formula; symmetry; system; theory; remark; result
RbMgTiBr6; C2/c, #15; -; r2SCAN+U+rVV10; -; "energy above the convex hull 33 meV per atom; ρ_calc 3.52 g/cc"
Y3SbO7; P-1, #2; -; r2SCAN shifted to the HSE06 gap; -; "threshold energy for direct absorption of 1 per micrometer 5.35 eV; theoretical offset of the absorption onset above the band gap 0.29 eV; threshold energy for direct absorption of 10 per micrometer 5.88 eV; α_direct at λ = 589 nm 0.00 per μm; ideal PCE at 0.5 μm absorber thickness (direct transitions only) 0.0 %"
SrSeO3; Pnma, #62; -; r²SCAN; -; "vibrational frequency with the highest IR intensity 705 1/cm; intensity of the strongest infrared line 612 km/mol; infrared intensity sum 2240 km/mol; largest ωLO among the polar modes 821 1/cm"
Cs2ThBr6; P-3m1, #164; -; r2SCAN+rVV10; -; "electron DOS effective mass 18 m0; CB effective density of states at room temperature 1.9e+21 cm⁻³; gap to the next-higher conduction band 0.09 eV; effective mass of a hole (m*h) 2.4 m0; hole density-of-states effective mass 4.8 m0; effective density of states at the valence band edge at room temperature 2.6e+20 cm⁻³"
Ba2Rh3Bi4; Fmmm, #69; -; r2SCAN+rVV10; -; mean atomic volume 26.9 Å³ per atom
SrAl2As2O7; R32, #155; T = 300 K; r²SCAN; -; "median mean free path of heat-carrying phonons 22 nm; thermal-conductivity-weighted median phonon group velocity 2.7 km/s; median relaxation time of heat-carrying phonons 7.2 ps"
InSn; Cmmm, #65; -; r²SCAN; -; electronic density of states at the Fermi level N(EF) 0.48 per eV per atom
VRuGe; P-6m2; on the lattice of NbRuGe; PBEsol; -; lowest Γ-point phonon frequency excluding acoustic modes (imaginary reported as negative) 86.68 1/cm
CuHgPO4; C2/m, #12; -; r²SCAN; -; formation enthalpy -1.51 eV atom⁻¹
HfS2; R-3m, #166; Fe incorporated on the Hf sublattice; r2SCAN+rVV10 with HSE06 band edges; -; "charge-state transition level (0/+1) referenced to the VBM 0.35 eV; charge-state transition level (0/+1) under the CBM 1.43 eV; charge-state transition level (−1/0) referenced to the VBM 0.62 eV; charge-state transition level (−1/0) under the CBM 1.15 eV; charge-state transition level (−2/−1) referenced to the VBM 1.56 eV; charge-state transition level (−2/−1) under the CBM 0.22 eV"
Li4C4Bi; R-3m; -; r²SCAN; -; ρ(300 K) for 8 nm × 8 nm wire from r2SCAN 29.2 μΩ-cm
RbLiSnS2; C2/m, #12; -; r2SCAN+rVV10; -; "effective mass of electrons along the crystallographic b axis 0.20 m0; electron effective mass along a direction 7° from [100] 0.50 m0; effective mass of electrons at an angle of 7° to the normal of the ab plane 0.65 m0"
CrRh2; P6_3/mmc, #194; -; SG4; -; density of electronic states g(E) within roughly 0.2 eV on either side of the Fermi level 0.802 states/eV per atom
KSbBr2F4; P4_2/m, #84; -; r²SCAN; -; theoretical minimum direct band gap with spin-orbit coupling 3.47 eV
Y3MgAg3In2; Amm2, #38; -; r²SCAN; -; "Y-4d N(EF) per eV per Y atom 1.06; Ag-4d N(EF) per eV per Ag atom 0.051; In-5s N(EF) per eV per In atom 0.034; In-5p N(EF) per eV per In atom 0.53"
Y2MgNi4Sn3; P-4m2; -; r²SCAN; -; "unscreened Drude plasma energy 3.97 eV; minimum unscreened ħω_p over polarizations 3.32 eV; lowest plasmon energy 14.46 eV; Q_LSP (−ε′/ε″) at 633 nm 0.43; solar absorptance of an opaque sample 42 %; visible light transmittance of a 10 nm film 43 %"
Ca2MgIn6; P-3m1, #164; -; r²SCAN; -; bulk modulus B 44 GPa
Y2Ni3GaGe4; P-4m2, #115; -; r²SCAN; -; "Poisson coefficient 0.35; ρ_calc 7.26 g/cc; modulus of hydrostatic compression 120 GPa"
V2Ir3Pt; Cmmm, #65; -; r²SCAN; -; "V-3d N(EF) per eV per V atom 0.89; Ir-5d N(EF) per eV per Ir atom 0.44; Pt-5d N(EF) per eV per Pt atom 0.34"
SrRhOsO6; P312, #149; -; r²SCAN; -; ΔE to next VB (same spin) 0.12 eV
K3Pm2TbTe6; C2/m; -; r2SCAN+rVV10 shifted to the HSE06 gap; 4f levels left out; "theoretical offset of the absorption onset above the band gap 0.86 eV; threshold energy for direct absorption of 10 per micrometer 2.84 eV; α_direct at λ = 589 nm 0.00 per μm; ideal PCE at 0.5 μm absorber thickness (direct transitions only) 5.4 %"
Ag6MgS4; P4_2/nmc, #137; -; r2SCAN shifted to the HSE06 gap; -; "static refractive index n(0) 2.51; ε∞ 6.32; n(589 nm) 2.81; long-wavelength birefringence 0.015; birefringence at a wavelength of 589 nm 0.096; threshold energy for direct absorption of 1 per micrometer 2.10 eV"
AcRuSi; P4/nmm, #129; -; r²SCAN; the magnetic order is undecided; total magnetic moment per atom 0.03 Bohr magnetons per atom
PtSnSe; Pca2_1, #29; -; r²SCAN; -; "energy above the convex hull 0.0 meV per atom; E_coh 4.46 eV atom⁻¹; ρ_calc 10.35 g/cc; E_form (SOC) -0.621 eV atom⁻¹"